DFT results

At the r²SCAN+rVV10 level, rhombohedral CdCN2(11-20) with a tetragonal AlGaAs2(112) [zincblende (110)] overlayer shows an interfacial work of separation of 1.20 J m⁻², a d_min (film–substrate) of 1.91 angstrom and an interface dipole potential step ΔV of 1.29 eV.
At the r²SCAN+rVV10 level, monoclinic Al2O3(100) with an orthorhombic CaZrO3(010) overlayer shows an interfacial work of separation of 2.01 J m⁻², a d_min (film–substrate) of 1.91 angstrom and an interface dipole potential step ΔV of -1.06 eV.
At the r²SCAN+rVV10 level, tetragonal TeO2(100) with a rhombohedral Al2O3(01-12) overlayer shows an interfacial work of separation of 0.76 J m⁻², a d_min (film–substrate) of 1.87 angstrom and an interface dipole potential step ΔV of 0.62 eV.
According to r²SCAN+rVV10, face-centered cubic Pb(100) with a cubic Pd3Sn(100) overlayer has an interfacial work of separation of 2.64 J m⁻², a d_min (film–substrate) of 2.74 angstrom and a junction contact potential of 1.06 eV.
According to r²SCAN+rVV10, Sn(100) deposited on Ga2O3(01−12) (corundum structure) (remark: this method failed a lab check: a work of adhesion's change between two substrates) has an interfacial work of separation of 0.93 J m⁻², an adhesion energy Wad (capped at twice the metal's surface energy) of 0.93 J m⁻² and an equilibrium wetting angle θeq of 56 °.
At the r²SCAN+rVV10 level, F-43m CuI(110) on F-43m CdSe(110) shows an interfacial work of separation of 0.72 J m⁻², a d_min (film–substrate) of 2.36 angstrom and an interface dipole potential step ΔV of -0.03 eV.
At the r²SCAN+rVV10 level, α-Li2O(111) with a cubic Si(100) overlayer shows an interfacial work of separation of 0.972 J m⁻², a d_min (film–substrate) of 1.70 angstrom and an interface dipole potential step ΔV of 3.63 eV.
According to r²SCAN+rVV10, orthorhombic Zn2SnO4(101) [spinel (111)] with an orthorhombic Mg2SiO4(101) overlayer has an interfacial work of separation of 2.16 J m⁻², a d_min (film–substrate) of 1.93 angstrom and an interface dipole potential step ΔV of -0.07 eV.
According to r²SCAN+rVV10, triclinic Nb2Se9(001) with a cubic Cu3Au(100) overlayer (remark: this method failed a lab check: work of separation) has an interfacial work of separation of 2.04 J m⁻².
According to r²SCAN+rVV10, MgCu2-type YNi2(100) with a tetragonal Fe2B(001) overlayer has an interfacial work of separation of 4.34 J m⁻², a d_min (film–substrate) of 1.97 angstrom and a junction contact potential of 1.43 eV.
At the r²SCAN+rVV10 level, P42/mnm MoO2(100) on R-3m Sb(0001), fit 2 shows an interfacial work of separation of 0.277 J m⁻², a d_min (film–substrate) of 3.01 angstrom and a junction contact potential of 1.17 eV.
According to r²SCAN+rVV10, CoAl(110) deposited on Ti-terminated Ti2AlC(0001) (211 MAX structure) has an interfacial work of separation of 4.74 J m⁻², an adhesion energy Wad (capped at twice the metal's surface energy) of 4.74 J m⁻², an equilibrium wetting angle θeq of 39.4 ° and an equilibrium interface separation deq of 2.28 angstrom.